With SevenNet-0 (machine-learned potential), we obtain for HfVSn (I4/mmm) (remark: doubtful: it relaxed to a cell whose proportions differ from the given one's by over 8%) a volume of the unit cell (12 atoms) of 244.7 Å³.

Calculations on CuAl4GaO8 (R3m) with HSE06 hybrid DFT yield a volume of the unit cell (hexagonal axes, Z = 3) of 395.8 Å³.